At the GGA-PBE level, MnSbO$_4$ (space group P$\bar{1}$) shows a mean atomic volume of 11 Å³ per atom. At the r²SCAN level, Rb2As4O7 (space group C2) shows a mean atomic volume of 22 Å³ per atom. According to r²SCAN, high-pressure clinoenstatite (MgSiO3) (space group C2/c) has a ρ of 3.30 g/cm3, a formation energy with respect to competing phases of 9 meV atom⁻¹ and a cohesive energy (E$_{coh}$) of 6.04 eV per atom. When MgSiO3 (orthopyroxene, Pbca) is measured, the density is 3.198 g/cm³. According to optB88-vdW, a (11$\bar{2}$0)-oriented surface of Si$_2$CGe (space group P3m1) (t$_{film}$ = 3.5 Å) (remark: doubtful: the gap is so narrow that the bands may be crossed or inverted) has a computed min. direct gap of 0.019 eV.